DFT results

With r²SCAN+rVV10, we obtain for In1 S3 Si1 (space group P-31m) a hole polaron level depth (ε_pol − E_VBM) of 0.68 eV and a STH binding energy of 0.127 eV. Calculations on Cs2SCl6 (space group Fm-3m) with r²SCAN+rVV10 yield a hole polaron level depth (ε_pol − E_VBM) of 1.12 eV and a STH binding energy of 0.47 eV.